ZnC8O4F4·4H2O (space group No. 2) / r2SCAN+rVV10 / unit cell volume 268.0 Å³ / number of formula units Z 1 / volume per atom 9.240 Å³